r2SCAN predicts that Ti4WCo5 [P4/mmm] has a unit cell volume of 133.8 Å³, a number of atoms in the cell of 10 and a volume per atom of 13.38 Å³. r2SCAN gives Cd₇S₄Se₃ [Imm2, orthorhombic] a unit cell volume (Z = 2) of 750.6 Å³.